Simulation summary

With DFT (r2SCAN), we obtain for monoclinic ordered Y3SiSe1.5S0.5 (C2/m) an occupied S 3p band center relative to the Fermi level of -5.19 eV.